DFT results

Formula & Symmetry & Method & E_form [eV atom⁻¹] \\
\hline
CsSrI3 & R-3 & r2SCAN+rVV10 & -1.9 \\
InCs₃Cl₆ & P2₁/c & r2SCAN+rVV10 & -2.0 \\